{"formula": "Cr1 N4 Sr1 Y2", "sg": "Cmcm", "xc": "r2SCAN meta-GGA", "nearest-neighbour Cr–N distance [angstrom]": 1.80, "nearest-neighbour Y–N distance [angstrom]": 2.32, "nearest-neighbour Sr–N distance [angstrom]": 2.82}
{"formula": "Re6MnB3", "sg": "P63mc", "xc": "r2SCAN meta-GGA", "ρ_calc [g cm⁻³]": 17.12, "E_hull (compound itself excluded from the hull) [meV/atom]": -5, "cohesive energy [eV per atom]": 6.98, "N(EF) [per eV per atom]": 0.47}
{"formula": "Cu3 Ni1", "sg": "P-6m2", "xc": "r2SCAN meta-GGA", "color coordinate L*": 85, "CIELAB a*": 0.00, "b* value": 5, "chroma in the CIE L*a*b* colour space": 5}
{"formula": "Bi2 N1 Ti6(0001) slab", "sg": "P-3m1", "case": "14.4 Å film", "xc": "DFT (PBEsol)", "surface energy [J/m²]": 1.58}
{"formula": "Ni6 Pb1 Zn1", "sg": "P-6m2", "xc": "PBEsol+DMFT", "largest persistent d-electron local moment in the paramagnet [μB]": 0.184, "highest instantaneous on-site magnetic moment of the d electrons [μB]": 0.988, "quasiparticle mass renormalisation": 1.883}
{"formula": "Mg1 Mn2 Na2 O6", "sg": "R-3", "xc": "r2SCAN+U", "ΔEf [eV per atom]": -2.15}
{"formula": "Mg3 S2 Se1", "sg": "Immm", "case": "sulfur-on-selenium antisite defect (S(Se))", "xc": "r2SCAN with HSE06 band edges", "N_unpaired (q = +1)": 1, "N_unpaired (q = 0)": 0.00}
{"formula": "YPdTl", "sg": "P-62m", "xc": "r2SCAN meta-GGA", "real part of the relative permittivity at 633 nm": 4.9, "optical dielectric constant (imaginary part, 633 nm)": 19}
{"formula": "Pt1 Ti1", "sg": "Pnma", "xc": "r2SCAN meta-GGA", "C11 [GPa]": 182, "C12 [GPa]": 162, "C13 [GPa]": 158, "C22 [GPa]": 323, "C23 [GPa]": 170, "C33 [GPa]": 283}
{"formula": "Ca4 Pt1 Zn1", "sg": "C2/c", "xc": "r2SCAN meta-GGA", "volume per atom [Å³ per atom]": 29.9}
{"formula": "Nb2 O8 Ru1 W1(010) slab", "sg": "Cmmm", "case": "6.9 Å film", "xc": "r2SCAN meta-GGA", "density of electronic states g(E) within roughly 0.2 eV on either side of the Fermi level [states/eV per atom]": 0.489}
{"formula": "elpasolite Cs2KScCl6", "sg": "Fm-3m", "xc": "r2SCAN+rVV10", "bandgap pressure coefficient αP [meV/GPa]": 42.9, "computed change in band gap per unit volumetric strain [eV]": -0.98, "computed rate of change of the minimum vertical gap with the natural logarithm of volume [eV]": -1.01, "incompressibility K [GPa]": 22.9}
{"formula": "Rh2 Ta1 Zn1", "sg": "I4/mmm", "xc": "r2SCAN meta-GGA", "ε2 at 0.5 eV excluding the intraband (Drude) term": 29, "ε2 at 0.75 eV excluding the intraband (Drude) term": 17, "ε2 at 1 eV excluding the intraband (Drude) term": 13, "ε2 at 1.25 eV excluding the intraband (Drude) term": 16, "ε2 at 1.5 eV excluding the intraband (Drude) term": 17, "ε2 at 2 eV excluding the intraband (Drude) term": 23}
{"formula": "Cu1 Pd2 Sr2", "sg": "Immm", "xc": "r2SCAN meta-GGA", "small-sphere absorption in water over the 400–700 nm range [μm²/μm³]": 23, "small-sphere absorption in water over the 700–1350 nm range [μm²/μm³]": 8.9}
{"formula": "Au3 Bi3 Sn1(0001) slab", "sg": "R-3", "case": "11.3 Å film", "xc": "MS-B86bl", "remark": "doubtful", "density of electronic states g(E) within roughly 0.2 eV on either side of the Fermi level [states/eV per atom]": 0.488}
{"formula": "Mg6 Mn1 S8", "sg": "Fm-3m", "case": "at 600 K", "xc": "r2SCAN meta-GGA", "median phonon mean free path for heat conduction [nm]": 11, "median vg (heat carriers) [km s⁻¹]": 3.6, "κ-weighted median phonon relaxation time [ps]": 2.8}